{"compound": "Ba₂Y₃Sn₄", "space_group": "P2₁/c", "method": "r2SCAN meta-GGA", "partial DOS of Ba 5d states at E_F per eV and Ba atom": 0.17, "partial DOS of Y 4d states at E_F per eV and Y atom": 0.34, "partial DOS of Sn 5s states at E_F per eV and Sn atom": 0.007, "partial DOS of Sn 5p states at E_F per eV and Sn atom": 0.10}